r2SCAN+rVV10 predicts that SrPbS2 (R-3m) has a magnetic moment of 0.00 μB/formula unit.
r²SCAN predicts that Bi2MoO6 (Cmce) has a magnetic moment of 0.00 μB per formula unit.
r²SCAN gives YNaO₂ (R-3m) a net magnetic moment of 0.00 μB per formula unit.
r²SCAN gives Ca3Pt3CuAs4 (Pmmm) a net moment per formula unit of 0.00 μB.